Computed values

## HgSn3TeSe3 (Amm2)
r2SCAN meta-GGA results
electronic DOS in a window of about ±0.2 eV centered on the Fermi energy: 0.257 states/eV per atom

## rhombohedral Sr₂Y (No. 166), keeping the Sr₂Ca lattice
DFT-LDA results
electronic DOS in a window of about ±0.2 eV centered on the Fermi energy: 2.434 states/eV per atom
mean carrier speed at the Fermi energy: 1.377 10⁵ m/s

## orthorhombic V₅Co (No. 65), (010) surface plane, 18.3-Å-thick slab
r2SCAN meta-GGA results
electronic DOS in a window of about ±0.2 eV centered on the Fermi energy: 1.121 states/eV per atom

## MnCrP2 (P63/mmc)
r2SCAN meta-GGA results
electronic DOS in a window of about ±0.2 eV centered on the Fermi energy: 0.555 states/eV per atom
spin polarization P close to the Fermi level: -10.40 %
maximum spin magnetic moment on a single atom: 2.449 Bohr magnetons

## CaSn2Sb (P4/mmm)
DFT-LDA results
electronic DOS in a window of about ±0.2 eV centered on the Fermi energy: 0.493 states/eV per atom

## tetragonal Ru₂Cu (No. 139)
HSE06 hybrid DFT results
electronic DOS in a window of about ±0.2 eV centered on the Fermi energy: 0.523 states/eV per atom
mean carrier speed at the Fermi energy: 6.386 10⁵ m/s

## orthorhombic Ti₃Se (No. 63)
DFT (PBEsol) results
electronic DOS in a window of about ±0.2 eV centered on the Fermi energy: 0.792 states/eV per atom
G_H: 64.37 GPa
isotropic Young's modulus in the Voigt–Reuss–Hill (VRH) scheme: 167.3 GPa
isotropic Poisson ratio (VRH): 0.299
polycrystalline P-wave velocity: 6.200 km s⁻¹
polycrystalline shear wave velocity: 3.318 km s⁻¹

## La2CoPtGe4 (Amm2), (110) surface, 6.1 Å film
HSE12s results
electronic DOS in a window of about ±0.2 eV centered on the Fermi energy: 0.314 states/eV per atom

## tetragonal Sr₂TcO₄ (No. 139)
DFT (PBEsol) results
electronic DOS in a window of about ±0.2 eV centered on the Fermi energy: 0.313 states/eV per atom

## tetragonal VCo₂Zn (No. 123), shear strain of +4.5% between the [110] and [001] directions
WC results
electronic DOS in a window of about ±0.2 eV centered on the Fermi energy: 1.220 states/eV per atom
mean carrier speed at the Fermi energy: 1.613 10⁵ m/s

## trigonal FePtSe (No. 164), keeping the FeNiSe lattice
r²SCAN+D3(BJ) results
electronic DOS in a window of about ±0.2 eV centered on the Fermi energy: 0.468 states/eV per atom
spin polarization P close to the Fermi level: 12.07 %
maximum spin magnetic moment on a single atom: 2.935 Bohr magnetons

## Mn3FeZn2Al2 (Fmmm)
WC results
electronic DOS in a window of about ±0.2 eV centered on the Fermi energy: 0.564 states/eV per atom
spin polarization P close to the Fermi level: -39.95 %
maximum spin magnetic moment on a single atom: 2.572 Bohr magnetons

## tetragonal ZrMoSi₆ (No. 123)
r2SCAN meta-GGA results
electronic DOS in a window of about ±0.2 eV centered on the Fermi energy: 0.522 states/eV per atom
spin polarization P close to the Fermi level: -5.60 %
maximum spin magnetic moment on a single atom: 0.497 Bohr magnetons

## tetragonal YRh₂Zn₂ (No. 127)
DFT (PBEsol) results
electronic DOS in a window of about ±0.2 eV centered on the Fermi energy: 0.321 states/eV per atom
G_H: 59.09 GPa
isotropic Young's modulus in the Voigt–Reuss–Hill (VRH) scheme: 156.2 GPa
C11: 229.1 GPa
C12: 132.5 GPa
C13: 90.04 GPa

## tetragonal Sc₅Co₄Cu (No. 123), (110) surface plane, 8.7-Å-thick slab
HISS results
electronic DOS in a window of about ±0.2 eV centered on the Fermi energy: 0.474 states/eV per atom

## monoclinic NbWSe₄ (No. 8)
rev-vdW-DF2 results
electronic DOS in a window of about ±0.2 eV centered on the Fermi energy: 0.431 states/eV per atom

## orthorhombic Mn₂B₃ (No. 63), FM
HSE12s results
electronic DOS in a window of about ±0.2 eV centered on the Fermi energy: 0.209 states/eV per atom
spin polarization P close to the Fermi level: -9.07 %
maximum spin magnetic moment on a single atom: 3.448 Bohr magnetons

## tetragonal FeIr₅In₄ (No. 123), (101) surface plane, 11.9-Å-thick slab
DFT (PBEsol) results
electronic DOS in a window of about ±0.2 eV centered on the Fermi energy: 0.779 states/eV per atom
spin polarization P close to the Fermi level: -6.93 %
maximum spin magnetic moment on a single atom: 2.798 Bohr magnetons

## tetragonal W₃Pt₂Ni (No. 123)
r2SCAN meta-GGA results
electronic DOS in a window of about ±0.2 eV centered on the Fermi energy: 0.661 states/eV per atom
G_H: 150.4 GPa
isotropic Young's modulus in the Voigt–Reuss–Hill (VRH) scheme: 388.2 GPa
C11: 638.6 GPa
C12: 104.5 GPa
C13: 201.5 GPa

## tetragonal ordered Si₀.₅Sn₀.₅ (No. 115)
AM05 results
electronic DOS in a window of about ±0.2 eV centered on the Fermi energy: 0.070 states/eV per atom

## HfTi2IrAu2Al3 (Amm2)
optB88-vdW results
electronic DOS in a window of about ±0.2 eV centered on the Fermi energy: 0.668 states/eV per atom

## triclinic LaNiCu₂ (No. 2), (110) surface plane, 12.1-Å-thick slab
DFT (PBEsol) results
electronic DOS in a window of about ±0.2 eV centered on the Fermi energy: 0.514 states/eV per atom

## orthorhombic In₄BSb₅ (No. 44), biaxially strained by -0.5% in the (001) plane
r²SCAN+D4+SOC results
electronic DOS in a window of about ±0.2 eV centered on the Fermi energy: 0.039 states/eV per atom
ΔE vs. the undeformed cell: 0.372 meV/atom
average in-plane stress (σ_xx + σ_yy)/2 (tensile > 0): -0.382 GPa

## tetragonal BaPd₂P₂ (No. 139)
optB88-vdW results
electronic DOS in a window of about ±0.2 eV centered on the Fermi energy: 0.694 states/eV per atom